Calculated properties

We ran r²SCAN on a (10-11)-oriented surface of ThOs2P2 (space group P3_221, No. 154) (remark: may be polar) and found that its surface energy is 1.57 J/m2. When the (10-11) surface of SbTe2 (space group P-3m1) is calculated with r2SCAN+D4 (remark: perhaps lowered by a distortion), the surface energy is 0.20 J/m2. We ran r²SCAN on the (110) surface of BaPt2As2 (space group P4/nmm) and found that its surface energy is 0.66 J/m2. When a (0 1 0)-oriented surface of La4N2O3 (space group C2/m, No. 12) (5.5-Å-thick slab) is calculated with PBEsol, the surface energy is 1.20 J/m2. When a (1 3 0)-oriented surface of ZnBe4Te5 (space group I-4, No. 82) is calculated with r²SCAN, the surface energy is 0.57 J/m2. When a (1 1 0)-oriented surface of koutekite (Cu5As2) (terminated by a half-occupied layer of Cu over As and Cu) is calculated with r²SCAN, the surface energy is 0.73 J/m2. When a (1 0 -2)-oriented surface of Ca6Mg3Al (space group P2_1/m, No. 11) is calculated with r²SCAN, the surface energy is 0.65 J/m2. When a (11-20)-oriented surface of CdHgSeTe (space group R3m, No. 160) (8.9-Å-thick slab) is calculated with r²SCAN, the surface energy is 0.19 J/m2. We ran r²SCAN on a (1 1 1)-oriented surface of Pt2TiO6 (space group P4_2/mnm, No. 136) (remark: may be polar) and found that its surface energy is 1.78 J/m2. We ran PET-OMat-S (machine-learned potential) on a (1 0 0)-oriented surface of NiSi (space group Pmmn, No. 59) (8.8-Å-thick slab) and found that its surface energy is 1.61 J/m2. We ran PBEsol on the (112) surface of TaCoSi (space group Pnma) (no spin) and found that its surface energy is 2.89 J/m2. When a (0001)-oriented surface of Y2Fe5Ni3B2 (space group P6mm, No. 183) is calculated with r²SCAN, the surface energy is 2.13 J/m2. When a (1 0 0)-oriented surface of Ga5As3Te3 (space group Pmm2, No. 25) is calculated with r2SCAN+rVV10, the surface energy is 0.63 J/m2. When the (20-1) surface of LuIn7Se20 (space group Cm) is calculated with r2SCAN+rVV10, the surface energy is 0.18 J/m2. We ran MS0 on a (11-20)-oriented surface of CuInSn (space group R-3m, No. 166) (8.9-Å-thick slab) (remark: doubtful: it includes the strain energy of another functional's geometry) and found that its surface energy is 0.67 J/m2. When a (3 1 0)-oriented surface of MgSb2 (space group I4_122, No. 98) is calculated with r²SCAN (remark: perhaps lowered by a distortion), the surface energy is 0.50 J/m2. When a (0 0 1)-oriented surface of FeAl (space group Imma, No. 74) (8.2-Å-thick slab) is calculated with HSE06 (remark: doubtful: it includes the strain energy of another functional's geometry), the surface energy is 1.34 J/m2. We ran r²SCAN on a (1 0 0)-oriented surface of Ti3Zn3N (space group Fd-3m, No. 227) and found that its surface energy is 2.15 J/m2. When the (100) surface of Cd2Zn3S3Se2 (space group Imm2) (6.0 Å film) is calculated with PBEsol, the surface energy is 0.46 J/m2. When a (1 1 1)-oriented surface of Ca7NbSi2N9 (space group P2_1/m, No. 11) is calculated with r²SCAN, the surface energy is 1.11 J/m2. When a (2 1 1)-oriented surface of sulvanite-type Cu3VTe4 is calculated with r2SCAN+rVV10 (remark: may be polar), the surface energy is 0.72 J/m2. We ran r2SCAN+rVV10 on a (11-20)-oriented surface of ordered Sn0.25Ge0.75Te (space group R3m, No. 160) (terminated by a half-occupied layer of Ge2Te2 over SnGeTe2) and found that its surface energy is 0.47 J/m2. When the (001) surface of MoSi2-type Zr2Pd (space group I4/mmm) (ending in half a plane of Pd over Zr) is calculated with r²SCAN, the surface energy is 1.67 J/m2. We ran r²SCAN on a (0001)-oriented surface of KLaSn3Se5 (space group R3m, No. 160) (remark: may be polar) and found that its surface energy is 0.29 J/m2. We ran r²SCAN on a (3 0 1)-oriented surface of GeNbO4 (space group I4_1md, No. 109) and found that its surface energy is 0.57 J/m2. When the (100) surface of Bi2NiO6 (space group P42/mnm) (ending in 3 O over Bi2Ni) is calculated with r²SCAN, the surface energy is 1.03 J/m2. When a (21-30)-oriented surface of C14 Nb2Ni3Si is calculated with r²SCAN, the surface energy is 2.67 J/m2. When a (0 1 0)-oriented surface of PtNi3 (space group C2/m, No. 12) (5.2-Å-thick slab) is calculated with PBEsol, the surface energy is 2.55 J/m2. When the (11-21) surface of LaRu3Si2 (space group P6/mmm) (ending in half a plane of Ru over LaRu2Si2) is calculated with r²SCAN, the surface energy is 1.75 J/m2. We ran r²SCAN on a (1 3 0)-oriented surface of CaGe4O9 (space group C2, No. 5) and found that its surface energy is 1.20 J/m2. When the (10-17) surface of Sc3WRe5 (space group R-3m) is calculated with r²SCAN, the surface energy is 2.89 J/m2. We ran r2SCAN+rVV10 on a (2 0 -1)-oriented surface of Tb2OCl3 (space group C2/m, No. 12) and found that its surface energy is 0.18 J/m2.